DFT results

corundum-type Mg4Ta2O9, point defect Ta_Mg, Wyckoff position 4d (1/3, 2/3, 0.31) by DFT-HSE06 => PL FWHM (300 K, hole capture, initial charge +2) 0.75 eV
SnSiSe3 (#14), point defect Si_i by r2SCAN+rVV10 with HSE06 band edges (remark: further charges may be stable) => luminescence band width at 300 K for capture of an electron by the defect with charge +2 0.43 eV